First-principles data

With r²SCAN+rVV10, we obtain for 1L Sb<sub>2</sub>Te<sub>3</sub> contacted by TiSe<sub>2</sub> an unrelaxed interfacial cleavage energy of 0.273 J/m², an interlayer distance of 3.40 Å, a contact work function of 5.52 eV and a vacuum level with the sheet relative to that without it of -0.547 eV.

With r²SCAN, we obtain for pyrochlore Ca<sub>2</sub>Ta<sub>2</sub>O<sub>7</sub> a compression modulus of 164 GPa.

Calculations on a (1 0 3) slab of Sc<sub>3</sub>O<sub>2</sub>N in Immm, #71 with r²SCAN yield a surface energy of 1.36 J/m².

With LDA, we obtain for TlInB2O6 in R-3 a direction-averaged hole mass m<sub>h</sub> (harmonic mean) of 1.414 m_e.

Calculations on BaAc<sub>2</sub>ZnO<sub>5</sub> in I4/mcm, #140 with r²SCAN yield an abs(C<sub>Q</sub>) for Zn of 13.9 MHz, a frequency of the uppermost Zn NQR line of 4.17 MHz, an actinium electric field gradient (V<sub>zz</sub>) of 17.3 ×10²¹ V/m² and an EFG asymmetry parameter η at the Ac site of 0.36.

Calculations on PdAuSn in F-43m, #216 with r²SCAN yield a lowest ω<sub>opt</sub>(Γ) (< 0 if imaginary) of 105.1 cm⁻¹.

With r²SCAN with HSE06 band edges, we obtain for F<sub>O</sub> in hexagonal BaTiO<sub>3</sub> in P6<sub>3</sub>/mmc, #194 (Wyckoff site 6h, x = 0.52, y = 0.04, z = 0.25, growth conditions giving the lowest defect formation energy) (remark: further charges may be stable; The perfect crystal gains by a distortion that a defect or a carrier set off in another calculation, so it is probably unstable at 0 K, and these numbers are for the undistorted form; Its formation energy is below zero at every Fermi level, so either the crystal takes up this defect in bulk, or a competing phase that would limit it isn't listed) a formation energy with the Fermi level at midgap of -1.90 eV.

With r²SCAN, we obtain for Ta<sub>7</sub>Nb<sub>2</sub>Rh<sub>2</sub> in P-1, #2 an average QTAIM charge of Ta of 0.31 e, an average QTAIM charge of Nb of 0.27 e and an average QTAIM charge of Rh of -1.37 e.

Calculations on electron carriers in Cu<sub>2</sub>Al<sub>2</sub>TeSe<sub>3</sub> in C2, #5 with r²SCAN with spin–orbit coupling yield a Seebeck coefficient at 900 K and a carrier concentration of 1e+18 cm⁻³ of -419 μV K⁻¹, a Seebeck coefficient at 900 K and a carrier concentration of 1e+19 cm⁻³ of -230 μV K⁻¹ and a Seebeck coefficient at 900 K and a carrier concentration of 1e+20 cm⁻³ of -97 μV K⁻¹.

Calculations on Nb<sub>2</sub>Co<sub>3</sub>Ir<sub>3</sub> in Pm, #6 with r²SCAN yield an elastic constant C<sub>46</sub> of 0.7 GPa.

With r²SCAN with HSE06 band edges, we obtain for TaB on InGaP2(001) (remark: this method failed its lab check) an electron barrier height of 0.97 eV and a hole barrier height of 0.77 eV.

Calculations on Ga<sub>Sn</sub>–F<sub>O</sub> in tetragonal rutile SnO<sub>2</sub> with r²SCAN yield an E<sub>bind</sub> ((F<sub>O</sub>-Ga<sub>Sn</sub>)<sup>0</sup> formed from F<sub>O</sub><sup>+</sup> + Ga<sub>Sn</sub><sup>-</sup>, positive if bound) of 0.79 eV.

Calculations on Ag<sub>2</sub>CdSiS<sub>2</sub>Se<sub>2</sub> in C2, #5 (under uniaxial strain of +0.8% in the [010] direction) with B3LYP yield a theoretical band gap of 2.02 eV.

Calculations on TlCaI<sub>3</sub> in Cmcm, #63 with r²SCAN+rVV10 yield an E<sub>hull</sub> of 0.0 meV/atom, a crystal binding energy relative to isolated atoms of 3.19 eV atom⁻¹, a crystallographic density D<sub>x</sub> of 5.33 g cm⁻³ and a heat of formation with spin-orbit effects included of -1.358 eV atom⁻¹.

With r²SCAN+rVV10, we obtain for C<sub>6</sub>H<sub>9</sub>NO<sub>3</sub> in Pca2<sub>1</sub>, #29 an E<sub>hull</sub> of 141 meV/atom, a crystal binding energy relative to isolated atoms of 4.69 eV atom⁻¹ and a crystallographic density D<sub>x</sub> of 1.46 g cm⁻³.

Calculations on a (0 0 1) slab of Si<sub>2</sub>BP in I-42d, #122 (terminated by 2 Si over BP, from the bulk band edges) with r²SCAN yield a surface ionisation energy of 5.18 eV.